Computed values

| Crystal | Symmetry | System | Theory | Result |
|---|---|---|---|---|
| PdAuNiSn2 | P3m1 | +0.5% (10-10) biaxial strain | MS-PBEl | D(E) averaged from about 0.2 eV below to about 0.2 eV above E_F 0.396 states/eV per atom |
| ordered Si0.5Ge0.125Sn0.375 | R3m | - | DFT (PBEsol) | D(E) averaged from about 0.2 eV below to about 0.2 eV above E_F 0.199 states/eV per atom; Hill shear modulus 27.87 GPa; E_VRH 72.27 GPa; C11 91.47 GPa; C12 40.06 GPa; C13 38.12 GPa |